First-principles data

crystal  space group  method  result
TiZrGe2Si2  F222  r2SCAN  unit cell volume 388.6 Å³; number of formula units Z 4
alpha-quartz SiO2  P3221  PET-OMat-S (machine-learned potential)  unit-cell volume 119.6 Å³; number of atoms in the cell 9
FeAlO3  R-3  r²SCAN+U  volume of the unit cell (hexagonal axes) 281.4 Å³; number of formula units Z 6; volume per atom 9.380 Å³
cubic GeH4  I-43m  optB88-vdW  volume of the conventional unit cell (10 atoms) 142.5 Å³; volume per atom 14.25 Å³
ScTaInC  P-6m2  SevenNet-l3i5 (machine-learned potential)  conventional cell volume (Z = 2) 134.5 Å³
SrMgTl2  Fm-3m  PBEsol  cell volume V (Z = 4) 439.2 Å³
tetragonal CaCoB  P4/nmm  r²SCAN+rVV10  cell volume V (6 atoms) 101.5 Å³; volume per atom 16.91 Å³
Ag2CuSbS4  I-42m  r2SCAN  cell volume (16 atoms) 358.1 Å³
trigonal NbMoS3Se  P3m1  PBE+D3(BJ)  cell volume V 111.6 Å³; number of formula units Z 1
orthorhombic NdGaO3  Pnma  BEEF-vdW  volume of the conventional unit cell (Z = 4) 242.4 Å³; volume per atom 12.12 Å³
orthorhombic Cu2ZnSnS2Se2  Fmm2  r²SCAN+D3(BJ)-ATM  volume of the conventional unit cell (32 atoms) 676.0 Å³; volume per atom 21.13 Å³
BaHgAl  Pnma  LDA  unit cell volume 311.5 Å³; number of formula units Z 4; volume per atom 25.96 Å³
MgInSnBi  P4mm  PBEsol  volume of the conventional unit cell 104.4 Å³; number of formula units Z 1; volume per atom 26.10 Å³
orthorhombic Rb3ReO4  Imm2  r2SCAN  cell volume V 352.1 Å³; number of formula units Z 2; volume per atom 22.01 Å³
monoclinic Sr4Pt  P2/m  HSE06  unit-cell volume 233.9 Å³; number of atoms in the cell 5
trigonal ScSiO3  P-31m  r2SCAN  cell volume (Z = 2) 129.6 Å³